DFT results

According to DFT-PBEsol, Ca₃GeO₅ [No. 215] has a conventional cell volume of 127.5 Å³ and a number of formula units Z of 1.

At the PET-OMAD-S (machine-learned potential) level, PtAsN [P213] shows a conventional cell volume of 158.6 Å³ and a number of atoms in the cell of 12.

At the PET-OMat-S (machine-learned potential) level, zinc silicon nitride (ZnSiN₂) [No. 160] shows a conventional cell volume (hexagonal axes) of 129.2 Å³, a number of formula units Z of 3 and a volume per atom of 10.77 Å³.

At the DFT (LDA) level, Sc3Ni2Zn [P4/mmm] shows a conventional cell volume of 91.74 Å³ and a number of atoms in the cell of 6.

According to vdW-DF-C09, the potassium tin hydride KSnH [No. 11] has a conventional cell volume of 158.3 Å³ and a number of atoms in the cell of 6.

According to MS2, the titanium tungsten vanadium nitride Ti₃W₂VN₆ [No. 38] has a conventional cell volume of 228.3 Å³ and a number of formula units Z of 2.

According to r²SCAN+SOC, Sc6CuTeSe [P-62m] has a conventional cell volume of 376.3 Å³, a number of atoms in the cell of 18 and a volume per atom of 20.91 Å³.

At the DFT (r2SCAN) level, SrSi(BO₃)₂ [No. 148] shows a conventional cell volume (hexagonal axes) of 305.4 Å³ and a number of atoms in the cell of 30.